With r²SCAN, we obtain for Ni2MnTe3 (space group P6_3/mmc) (elements: metals) a minimum site-exchange energy of two unlike atoms of 0.47 eV.